First-principles data

* monoclinic Sr2GaGeP [P2_1/m], mobile electrons: r2SCAN + SOC (remark: The undoped crystal's own electrons and holes change the coefficient by 10 μV/K or more up to 10¹⁹ per cm³ at 300 K, up to 10²⁰ at 600 K and up to 10²⁰ at 900 K, and the second set's often at heavier doping and lower temperature too. Those values, of which some even have their sign reversed, hang on the gap, and on giving electrons and holes the same relaxation time. r2SCAN usually makes a gap too narrow. HSE06 gives these bands a gap of 0.39 eV) Seebeck coefficient α for a doping density of 1e+18/cm³ at 900 K 42 μV/K, Seebeck coefficient α for a doping density of 1e+19/cm³ at 900 K 24 μV/K, Seebeck coefficient α for a doping density of 1e+20/cm³ at 900 K -132 μV/K, Seebeck coefficient α for a doping density of 1e+21/cm³ at 900 K -107 μV/K
* tetragonal Pd2Cu9Au [P4/mmm]: r2SCAN Pd 4d partial density of states at the Fermi level per eV per Pd atom 0.15, Cu 3d partial density of states at the Fermi level per eV per Cu atom 0.12, Au 5d partial density of states at the Fermi level per eV per Au atom 0.049
* orthorhombic Mn2Co2Ni3 [Cmmm]: SevenNet-0 (machine-learned potential) (remark: not the ground state) E_f 0.08 eV/atom
* orthorhombic Mg6AlBi [Amm2]: r2SCAN maximum ρλ over the transport axes 15.6 ×10⁻¹⁶ Ω m²